First-principles data

Be2W (P6/mmm)
functional: DFT (PBE)
volume of the unit cell: 30.78 Å³
number of formula units Z: 1
volume per atom: 10.26 Å³